hybrid DFT (HSE06) predicts that Co segregated on the Ti site at the C49-TiSi2(131)/Si(111) contact interface (2D concentration of 1.3×10¹⁴ atoms per cm²) (remark: another sort of site lies lower; a nearly equal site gives another shift; an idealized interface; the same calculation in r2SCAN failed its lab check) has an electron injection barrier at the contact of 0.74 eV and a p-type Schottky barrier height of 0.41 eV.